crystal & symmetry & case & theory & remark & result & measured \\
\hline
Y$_{2}$GeSi$_{2}$ & Immm & - & DFT (r2SCAN) & - & per-atom electron population of the occupied Y(4d) states 2.2; occupied Y 4d band center relative to the Fermi level -2.41 eV; per-atom electron population of the occupied Ge(4s) states 1.4; occupied Ge 4s band center relative to the Fermi level -8.30 eV; per-atom electron population of the occupied Ge(4p) states 2.7; occupied Ge 4p band center relative to the Fermi level -3.29 eV & - \\
L12 Cu$_{3}$Au & - & - & r2SCAN+rVV10 & - & shear modulus of a randomly oriented polycrystal 55.3 GPa; isotropic Young's modulus 150 GPa; Poisson's ratio of a randomly oriented polycrystal 0.354; elastic tensor component C$_{11}$ 213 GPa; elastic tensor component C$_{12}$ 149 GPa; elastic tensor component C$_{13}$ 149 GPa & C11 190.7 GPa (fcc, single crystal, ordered), C12 138.3 GPa (single crystal); Cu3Au (fcc, Fm-3m): Young's modulus 114.74 GPa (polycrystal) \\
Ba$_{12}$Au$_{5}$O$_{2}$ & C2/m & - & DFT (r2SCAN) & - & heat of formation -0.95 eV per atom & - \\
K$_{2}$CoF$_{6}$ & Fm$\bar{3}$m & - & r2SCAN+U & - & magnetic polarization J 0.089 T & - \\
Hf$_{2}$ZrIr$_{2}$CuAl$_{3}$ & Amm2 & - & DFT (r2SCAN) & - & width of the hyperbolic frequency range 0.41 eV; ⟨ε$_{2}$^inter⟩ (800–2500 nm) 32 & - \\
tetragonal PtS(101)/orthorhombic Cs$_{2}$S$_{3}$(010) interface & - & - & r2SCAN+rVV10 with HSE06 band edges & - & valence band discontinuity ΔE$_{v}$ (positive if higher in PtS) 0.17 eV; conduction band discontinuity ΔE$_{c}$ (positive if higher in PtS) -0.68 eV & - \\
rhombohedral PdCoO$_{2}$(01$\bar{1}$2)/hexagonal HfB$_{2}$(10$\bar{1}$1) & - & - & r2SCAN+rVV10 & - & ideal work of separation 2.85 J m-2; smallest cross-interface atomic separation 1.47 Å; contact potential difference 0.63 eV & - \\
Ba$_{2}$AgGa$_{2}$O$_{6}$ & C2/m & - & DFT (r2SCAN) & - & volume 17.8 Å³ per atom & - \\
CuGeSb & P2$_{1}$3 & - & optB88-vdW & doubtful: it includes the strain energy of another functional's geometry & heat of formation 0.24 eV per atom & - \\
perovskite LaInO$_{3}$ & - & lanthanum on the indium site (La$_\text{In}$) & r2SCAN with HSE06 band edges & - & no. of unpaired e⁻ (charge +1) 1; no. of unpaired e⁻ (charge 0) 0.00 & - \\
Mg2Co5SiB2 & P4/mbm & - & DFT (r2SCAN) & - & N_3d(E$_{F}$) of Co in states/(eV·Co atom) 0.33; N_3p(E$_{F}$) of Si in states/(eV·Si atom) 0.072; N_2p(E$_{F}$) of B in states/(eV·B atom) 0.071 & - \\
GdYO$_{2}$ & R$\bar{3}$m & - & DFT (r2SCAN) & - & unscreened free-carrier plasma energy ħω_p 2.42 eV; lowest plasmon frequency 3.77 eV; above-plasmon transparency window width 0.00 eV; −ε′/ε″ (633 nm) 0.28; solar absorptance α$_{s}$ (opaque) 56 %; daylight transmittance of a 10 nm film 58 % & - \\
Sr$_{2}$Ag$_{3}$Zn$_{4}$Ga & P$\bar{4}$m2 & - & DFT (r2SCAN) & - & unscreened free-carrier plasma energy ħω_p 4.99 eV; unscreened plasma energy (minimum over polarisation directions) 4.00 eV; lowest plasmon frequency 10.09 eV; −ε′/ε″ (633 nm) 1.1; solar absorptance α$_{s}$ (opaque) 24 %; daylight transmittance of a 10 nm film 30 % & - \\
Mn$_{4}$CoRu$_{3}$ & P4/mmm & - & r2SCAN + spin-orbit coupling & - & magnetocrystalline anisotropy energy 0.028 meV per magnetic atom; magnetic hardness parameter 0.34; upper bound on (BH)_max 329 kJ/m³; spin-only magnetisation 1.52 T & - \\
CaFeRuGe$_{2}$ & I$\bar{4}$m2 & - & HISS & - & volume 17.4 Å³ per atom & - \\
ordered CaHf$_{0.5}$Zr$_{0.5}$O$_{3}$ & P2$_{1}$/c & electron transport & r2SCAN + spin-orbit coupling & - & thermopower S with 1e+18 carriers/cm³ at 900 K -729 μV K⁻¹; thermopower S with 1e+19 carriers/cm³ at 900 K -532 μV K⁻¹; thermopower S with 1e+20 carriers/cm³ at 900 K -339 μV K⁻¹; thermopower S with 1e+21 carriers/cm³ at 900 K -172 μV K⁻¹ & - \\
YCoGa & C2/m & - & DFT (r2SCAN) & - & average Bader charge of Y 1.57 e; average Bader charge of Co -0.82 e; average Bader charge of Ga -0.75 e & - \\
(0 1 0) BaIn$_{2}$Ga surface & Amm2 & d$_{slab}$ = 7.6 Å & HSEsol & doubtful: it includes the strain energy of another functional's geometry & surface energy 0.61 J m-2 & - \\
La$_{2}$NiZn$_{7}$ & P$\bar{4}$m2 & - & DFT (r2SCAN) & - & N_5d(E$_{F}$) of La in states/(eV·La atom) 1.52; N_4f(E$_{F}$) of La in states/(eV·La atom) 0.11; N_3d(E$_{F}$) of Ni in states/(eV·Ni atom) 0.66; N_3d(E$_{F}$) of Zn in states/(eV·Zn atom) 0.012 & - \\
Mg$_{3}$Ru$_{2}$RhSn$_{3}$ & P$\bar{6}$2m & - & DFT (r2SCAN) & - & imaginary part of the dielectric constant due to interband transitions at 0.5 eV 68; imaginary part of the dielectric constant due to interband transitions at 0.75 eV 62; imaginary part of the dielectric constant due to interband transitions at 1 eV 31; imaginary part of the dielectric constant due to interband transitions at 1.25 eV 17; imaginary part of the dielectric constant due to interband transitions at 1.5 eV 17; imaginary part of the dielectric constant due to interband transitions at 2 eV 14 & - \\
YGe2 & Cmcm & (111) surface, ending in half a plane of Ge over Ge & DFT (r2SCAN) & - & surface energy 0.71 J m-2 & - \\
(0 0 1) ordered HgSn$_{0.5}$Si$_{0.5}$P$_{2}$ surface & I$\bar{4}$ & outermost layer half a layer of P, subsurface HgSi, from the bulk band edges & hybrid DFT (HSE06) & - & valence band maximum below the vacuum level 5.70 eV & - \\
Al$_{0.5}$Pd$_{0.5}$F$_{3}$ & R$\bar{3}$c & randomly mixed alloy & hybrid DFT (HSE06) & - & calculated E$_{g}$ 2.06 eV & - \\
MgMnTiS$_{4}$ & Imma & - & DFT (r2SCAN) & - & ω$_{p}$ 1.07 eV; root-mean-square Fermi velocity 2.07 ×10⁵ m/s; electrical resistivity times electron MFP 97.8 ×10⁻¹⁶ Ω m²; ω$_{p}$,min 0.88 eV; ω$_{p}$,max 1.23 eV; resistivity–mean free path product along the best axis 73.2 ×10⁻¹⁶ Ω m² & - \\